Calculated properties

Task: estimate the r2SCAN result for orthorhombic Ag5As [No. 65].
Answer: unit cell volume (12 atoms) 210.6 Å³

Task: estimate the HISS result for orthorhombic Ag2RhAu [No. 65] (remark: doubtful).
Answer: unit cell volume 135.4 Å³, number of formula units Z 2 and volume per atom 16.93 Å³